Computed values

compound & space group & case & method & holes' deformation potential [eV] \\
\hline
HgP2 & Pna2_1, #33 & temperature: 600, bands: hse06, carriers: holes, doping: 19 & strained cells' levels (r2SCAN, without spin-orbit coupling) & 2.0 \\
CuGaGeTe4 & I-4 & - & strained cells' levels (r2SCAN, without spin-orbit coupling) & 2.3 \\